MnRhPd₆ (space group P4/mmm) by LDA (remark: doubtful) => magnetic moment 0.00 μB per formula unit
LiMoN2 (space group P63/mmc) by r²SCAN (remark: the magnetic order is undecided) => magnetic moment per formula unit 0.00 μB
LiFe3F7 (space group C2/c) by PBE+U => total magnetic moment 0.00 μB/formula unit
Rb7Pd6Se12I (space group R3m) by HSE => net moment per formula unit 0.00 μB
AcPtSb (space group P6₃/mmc) by r²SCAN => total magnetic moment 0.00 μB per formula unit
K₂HgTe₂ (space group Pbam) by r2SCAN+rVV10 => net moment 0.00 μB/formula unit
ilmenite FeTiO₃ by vdW-DF-cx => total spin moment per formula unit 4.0 μB
GdSnN (space group P4/nmm) by GGA-PBEsol (remark: another spin order may be lower) => magnetic moment per formula unit 6.59 μB
TiMnAl (space group P3m1) by r²SCAN => total spin moment 1.9 μB per formula unit
BaMnF₄ (space group Cmc2₁) by SCAN (remark: in its own antiferromagnetic order) => total magnetic moment 0.00 μB per formula unit
Sb₂TeSe₂ (space group R3m) by r2SCAN+rVV10 => net moment 0.00 μB/formula unit
PuI₃ (space group P6₃/m) by LDA+U (remark: another spin order may be lower) => total spin moment per formula unit 5.0 μB
Sr₃(PO₄)₂ (space group C2/c) by r²SCAN => total magnetic moment 0.00 μB per formula unit
NiPd₅Tl₂H₂ (space group P4/mmm) by GGA-PBEsol => total magnetic moment 0.00 μB per formula unit
MnBi₂AlO₆ (space group R3) by BEEF-vdW (remark: another spin order may be lower) => magnetic moment per formula unit 4.0 μB
AgCdInSe3 (space group C2221) by r²SCAN => magnetic moment per formula unit 0.00 μB